Simulation summary

crystal & space group & method & average volume per atom [A^3/atom] \\
\hline
tetragonal HoSb$_{2}$O$_{4}$Cl & P4/mmm, #123 & SevenNet-0 (machine-learned potential) & 15.9 \\
W4Mo3 & R-3m & PET-MAD-S 1.6 (machine-learned potential) & 15.9 \\